Calculations on hexagonal MoP with r2SCAN meta-GGA yield a unit cell volume of 28.84 Å³ and a number of formula units Z of 1. With r2SCAN meta-GGA, we obtain for La2Co3AuSi4 [P-4m2] (remark: doubtful) a cell volume V (Z = 1) of 170.4 Å³. Calculations on ordered Ga0.4Al0.6P0.6As0.4 [#8] with DFT (PBEsol) yield a unit cell volume of 425.6 Å³ and a number of atoms in the cell of 20. Calculations on KSb3O4I2 [P1] with r2SCAN meta-GGA yield a cell volume of 246.4 Å³ and a number of formula units Z of 1. With r2SCAN meta-GGA, we obtain for ordered Ba0.5Sr0.5Au2AgZn2 [#12] a unit-cell volume (24 atoms) of 513.8 Å³. With r2SCAN meta-GGA, we obtain for HfZrC2 (hafnium zirconium carbide) [#194] a volume of the conventional unit cell of 102.0 Å³, a number of formula units Z of 2 and a volume per atom of 12.75 Å³. With r2SCAN meta-GGA, we obtain for Co3PtN (cobalt platinum nitride) [#221] a unit cell volume of 54.41 Å³, a number of formula units Z of 1 and a volume per atom of 10.88 Å³. With DFT (PBE), we obtain for SbAsO3 [#14] a cell volume V (Z = 4) of 417.6 Å³ and a volume per atom of 20.88 Å³. Calculations on SrAgPdGe2 [I-4m2] with PET-MAD-S 1.6 (machine-learned potential) yield a unit cell volume of 204.2 Å³ and a number of atoms in the cell of 10. Calculations on Zn2Cd2SSe2Te [#8] with r2SCAN meta-GGA yield a unit cell volume of 416.6 Å³, a number of formula units Z of 2 and a volume per atom of 26.04 Å³. Calculations on Sb4Te2Se [#166] with DFT (PBE) yield a unit cell volume (hexagonal axes, 21 atoms) of 678.8 Å³. With WC, we obtain for LiHTe [#26] a cell volume V of 268.3 Å³, a number of formula units Z of 4 and a volume per atom of 22.36 Å³. With MEAM (force field), we obtain for 36H-SiC [P3m1] a unit cell volume (Z = 36) of 745.4 Å³. Calculations on HfTa2MoC4 [R3m] with PET-MAD-S 1.6 (machine-learned potential) yield a unit cell volume (hexagonal axes) of 268.4 Å³, a number of formula units Z of 3 and a volume per atom of 11.18 Å³. With r²SCAN+rVV10, we obtain for SmGaTe2 [R-3m] a cell volume V (hexagonal axes, 12 atoms) of 378.1 Å³. Calculations on AgInTe2 (silver indium telluride) [#31] with PET-OMat-S (machine-learned potential) yield a volume of the conventional unit cell (8 atoms) of 283.3 Å³. With MS0, we obtain for MgZrNi [P-62m] a volume of the unit cell of 153.9 Å³ and a number of atoms in the cell of 9. Calculations on Ca2CdPBi [Cmc21] with HSE06 hybrid DFT yield a volume of the unit cell of 544.2 Å³ and a number of formula units Z of 4. Calculations on Ba4Be4Ge19 (barium beryllium germanide) [#161] with r2SCAN meta-GGA yield a cell volume V (hexagonal axes, 162 atoms) of 3532 Å³. Calculations on NbN [R3m] with CHGNet 0.3.0 (machine-learned potential) yield a cell volume (hexagonal axes, Z = 6) of 132.1 Å³ and a volume per atom of 11.01 Å³. Calculations on BaPdAs2 [Pmma] with r²SCAN+rVV10 yield a volume of the unit cell of 215.8 Å³ and a number of atoms in the cell of 8. With r2SCAN meta-GGA, we obtain for YAu3O6 [P-1] a unit-cell volume of 546.8 Å³ and a number of formula units Z of 4. Calculations on HfV2H4 (hafnium vanadium hydride) [#88] with MACE-MPA-0 (machine-learned potential) yield a unit cell volume (Z = 4) of 230.6 Å³. With DFT-LDA, we obtain for rhombohedral As a volume of the conventional unit cell (hexagonal axes, 6 atoms) of 122.5 Å³. Calculations on Sr3CdBr8 (strontium cadmium bromide) [#166] with vdW-DF3-opt2 yield a conventional cell volume (hexagonal axes) of 1227 Å³ and a number of atoms in the cell of 36. With DFT (PBEsol), we obtain for Ti4S3O3 [#5] a conventional cell volume (20 atoms) of 278.4 Å³. With GFN1-xTB (tight binding), we obtain for Pb3CdTe4 (lead cadmium telluride) [#166] a conventional cell volume (hexagonal axes, 24 atoms) of 715.3 Å³. With DFT (PBEsol), we obtain for TaNbSe8 (tantalum niobium selenide) [#89] a unit cell volume of 219.9 Å³, a number of formula units Z of 1 and a volume per atom of 21.99 Å³. Calculations on HoMnO3 (holmium manganese oxide) [#62] with r²SCAN+rVV10 yield a volume of the conventional unit cell of 221.0 Å³ and a number of atoms in the cell of 20. Calculations on Mo3N2 (molybdenum nitride) [#160] with DFT (PBE) yield a unit cell volume (hexagonal axes, Z = 3) of 169.8 Å³. Calculations on K2HfCd3As4 (potassium hafnium cadmium arsenide) [#21] with r²SCAN+rVV10 yield a unit cell volume of 542.0 Å³, a number of atoms in the cell of 20 and a volume per atom of 27.10 Å³. Calculations on Ba6Ni3Sc2IrO18 [#166] with HSE06 hybrid DFT yield a volume of the conventional unit cell (hexagonal axes) of 1175 Å³ and a number of atoms in the cell of 90.